Task: estimate the optB86b-vdW result for OsSeI [P-3m1, #164] (no spin).
Answer: crystallographic density D_x 8.86 g/cm³

Task: estimate the r2SCAN+rVV10 result for K2HgO2 [I4/mmm].
Answer: crystallographic density D_x 5.00 g/cm³, decomposition energy (negative if stable) -220 meV atom⁻¹ and energy of cohesion 2.88 eV per atom

Task: estimate the DFT-r2SCAN result for LiRhAs (lithium rhodium arsenide) [Pnma, #62].
Answer: crystallographic density D_x 6.63 g/cm³, energy of cohesion 4.01 eV per atom and density of states at the Fermi level 0.44 per eV per atom

Task: estimate the DFT-r2SCAN result for InSn4 [Cmmm].
Answer: crystallographic density D_x 7.17 g/cm³, decomposition energy (negative if stable) 103 meV atom⁻¹, energy of cohesion 2.99 eV per atom and density of states at the Fermi level 0.46 per eV per atom

Q: What does DFT-r2SCAN give for Ba₂MgH₆ (barium magnesium hydride) [P-3m1, #164]?
A: The crystallographic density D_x is 3.99 g/cm³, the decomposition energy (negative if stable) is -23 meV atom⁻¹ and the energy of cohesion is 2.77 eV per atom.

Task: estimate the r2SCAN+rVV10 result for SrFe₂Se₄ (strontium iron selenide) [I4/m, #87].
Answer: crystallographic density D_x 4.95 g/cm³, decomposition energy (negative if stable) 27 meV atom⁻¹ and energy of cohesion 4.14 eV per atom

Task: estimate the DFT-r2SCAN result for Ag₂RhSnSe₄ (silver rhodium tin selenide) [P2/m, #10].
Answer: crystallographic density D_x 7.44 g/cm³, energy of cohesion 3.37 eV per atom and density of states at the Fermi level 0.31 per eV per atom

Task: estimate the DFT-r2SCAN result for URh₂Ge₂ (uranium rhodium germanide) [P4/nmm, #129].
Answer: crystallographic density D_x 11.00 g/cm³, decomposition energy (negative if stable) -26 meV atom⁻¹, energy of cohesion 5.54 eV per atom and density of states at the Fermi level 0.72 per eV per atom

Q: What does DFT-r2SCAN give for Rb3Pb3Bi [R3c]?
A: The crystallographic density D_x is 5.51 g/cm³, the decomposition energy (negative if stable) is 43 meV atom⁻¹ and the energy of cohesion is 2.20 eV per atom.

Q: What does DFT-PBE give for LaYSc2O6 [Pmc21]?
A: The crystallographic density D_x is 5.28 g/cm³, the decomposition energy (negative if stable) is 26 meV atom⁻¹ and the energy of cohesion is 7.05 eV per atom.

Q: What does optB86b-vdW give for CaSeO3 [P21/m]?
A: The crystallographic density D_x is 4.02 g/cm³ and the decomposition energy (negative if stable) is 42 meV atom⁻¹.

Task: estimate the r2SCAN+rVV10 result for NaLi₂PH₂ [Pmc2₁, #26].
Answer: crystallographic density D_x 1.51 g/cm³, decomposition energy (negative if stable) 54 meV atom⁻¹ and energy of cohesion 2.54 eV per atom

Task: estimate the DFT-r2SCAN result for CaCdBrF₃ [R3m, #160].
Answer: crystallographic density D_x 4.60 g/cm³, decomposition energy (negative if stable) 60 meV atom⁻¹ and energy of cohesion 4.14 eV per atom

Q: What does DFT-r2SCAN give for Ti₃Fe₉Si₄ (titanium iron silicide) [R-3m, #166]?
A: The crystallographic density D_x is 7.09 g/cm³, the decomposition energy (negative if stable) is 26 meV atom⁻¹, the energy of cohesion is 5.09 eV per atom and the density of states at the Fermi level is 0.11 per eV per atom.

Q: What does r2SCAN+U give for BaNi₂(AsO₄)₂ [R-3, #148]?
A: The crystallographic density D_x is 5.26 g/cm³ and the decomposition energy (negative if stable) is -31 meV atom⁻¹.

Task: estimate the DFT-r2SCAN result for Ce6GdTh [I4mm].
Answer: crystallographic density D_x 8.57 g/cm³, decomposition energy (negative if stable) 70 meV atom⁻¹, energy of cohesion 4.15 eV per atom and density of states at the Fermi level 1.87 per eV per atom

Task: estimate the r2SCAN+rVV10 result for Ba2SiTe4 [P21/m].
Answer: crystallographic density D_x 5.20 g/cm³, decomposition energy (negative if stable) 3 meV atom⁻¹ and energy of cohesion 4.04 eV per atom
In experiments on Ba2SiTe4 (P21/m), the density is 5.2 g/cm³ (monoclinic, calculated from lattice parameters, X-ray).

Task: estimate the r2SCAN+D4 result for IrSeI [F-43m, #216].
Answer: crystallographic density D_x 8.21 g/cm³ and decomposition energy (negative if stable) 43 meV atom⁻¹

Q: What does DFT-r2SCAN give for NiPd₂Te₂ (nickel palladium telluride) [Ibam, #72]?
A: The crystallographic density D_x is 9.36 g/cm³, the energy of cohesion is 3.78 eV per atom and the density of states at the Fermi level is 0.50 per eV per atom.

Task: estimate the rev-vdW-DF2 result for Ti₂O₃(CNO)₂ [P-1, #2].
Answer: crystallographic density D_x 2.59 g/cm³

Task: estimate the r2SCAN+rVV10 result for RbSn₂F₅ (rubidium tin fluoride) [I4/mmm, #139].
Answer: crystallographic density D_x 5.09 g/cm³, decomposition energy (negative if stable) 11 meV atom⁻¹ and energy of cohesion 4.15 eV per atom

Task: estimate the DFT-r2SCAN result for Tm₂CO [Fd-3m, #227].
Answer: crystallographic density D_x 10.59 g/cm³ and density of states at the Fermi level 0.019 per eV per atom

Task: estimate the DFT-r2SCAN result for pyrite-type TiO₂.
Answer: crystallographic density D_x 4.63 g/cm³, decomposition energy (negative if stable) 225 meV atom⁻¹ and energy of cohesion 6.56 eV per atom
Measurements on TiO2 (phase not stated) find a cohesive energy of 435 kcal/mol. Measurements on TiO2 (rutile, P42/mnm) find a density of 4.2 g/cm³ (specific gravity).

Q: What does DFT-r2SCAN give for intermetallic HfVNiRh₅ [P4/mmm, #123]?
A: The crystallographic density D_x is 12.07 g/cm³, the energy of cohesion is 5.95 eV per atom and the density of states at the Fermi level is 0.628 per eV per atom.